Calculations on tetragonal Ni9Pt (space group P4/m) with r²SCAN yield an incompressibility of 221 GPa. Calculations on triclinic TlCdCo2Br8 (space group P-1) with HSE yield a max abs(m) in Co atomic spheres of 2.64 μB and a max abs(m) in Br atomic spheres of 0.29 μB. With r2SCAN+rVV10 with HSE06 band edges, we obtain for Ibam Ba2ZnBi2(010) on P63mc CdSe(11-20) a VBO (film − the substrate) of 1.22 eV and a CBO (film − the substrate) of -0.20 eV. Calculations on cubic Ni2GeO4 (space group Fd-3m) (P = 4 GPa) with GGA-PBEsol yield a volume of 10 Å^3/atom.